First-principles data

1. Sr4Pt2Zn3 in C2/m, #12: DFT-r2SCAN (remark: metallic, and in good metals electrons carry most of the heat) bulk modulus divided by modulus of rigidity 1.98, vl 3.00 km s⁻¹, vt 1.65 km s⁻¹, average sound velocity 1.84 km s⁻¹, Debye temperature θD 182 K, amorphous limit of the lattice thermal conductivity 0.39 W/m-K
2. PuB12 in Fm-3m, #225: DFT-r2SCAN distance to the convex hull 0.0 meV per atom, cohesive energy 6.24 eV per atom, mass per unit volume 5.94 g/cm^3, spin-orbit-corrected formation energy per atom -0.280 eV per atom; vs experimental value: density = 5.842 g/cm³ (fcc)